First-principles data

With DFT (r2SCAN), we obtain for La2Pd3InGa4 (P-4m2) a 450 nm reflectance of 47 %, a 550 nm reflectance of 54 %, a 633 nm reflectance of 56 % and a 650 nm reflectance of 57 %.
With DFT (r2SCAN), we obtain for CuNdSi (P63/mmc) a 450 nm reflectance of 30 %, a 550 nm reflectance of 33 %, a 633 nm reflectance of 47 % and a 650 nm reflectance of 51 %.
With DFT (r2SCAN), we obtain for Nb2LaN4 (Cmcm) a 450 nm reflectance of 36 %, a 550 nm reflectance of 35 %, a 633 nm reflectance of 38 % and a 650 nm reflectance of 37 %.
With DFT (r2SCAN), we obtain for Ta2Nb3C4 (C2/m) a 450 nm reflectance of 49 %, a 550 nm reflectance of 51 %, a 633 nm reflectance of 55 % and a 650 nm reflectance of 56 %.
Calculations on SnZn2PdSr (Imm2) with DFT (r2SCAN) yield a 450 nm reflectance of 59 %, a 550 nm reflectance of 64 %, a 633 nm reflectance of 61 % and a 650 nm reflectance of 61 %.
With DFT (r2SCAN), we obtain for Rh3MnGe2 (P63/mmc) a 450 nm reflectance of 47 %, a 550 nm reflectance of 52 %, a 633 nm reflectance of 56 % and a 650 nm reflectance of 57 %.
Calculations on GaPd6Ba2Si (C2/m) with DFT (r2SCAN) yield a 450 nm reflectance of 53 %, a 550 nm reflectance of 51 %, a 633 nm reflectance of 48 % and a 650 nm reflectance of 49 %.
Calculations on Zn5La2Si3 (P4mm) with DFT (r2SCAN) yield a 450 nm reflectance of 55 %, a 550 nm reflectance of 55 %, a 633 nm reflectance of 55 % and a 650 nm reflectance of 54 %.